Calculated properties

GGA-PBEsol run on tetragonal CsO2 [I4/mmm] finished: unit-cell volume (Z = 2) = 133.5 Å³